DFT results

compound	symmetry	method	energy above the hull (EAH) [meV per atom]	cohesive energy of the solid [eV/atom]	DOS at the Fermi level [per eV per atom]	Sommerfeld parameter γ from the bare DOS at E$_F$ [mJ/(mol K²)]	volumetric mass density [g/cc]
MgZn4Al	F-43m	DFT-r2SCAN	84	1.87	0.33	4.68	5.52
Ni$_5$Cu$_7$	C2/m	DFT-r2SCAN	48	4.16	0.70	19.7	9.31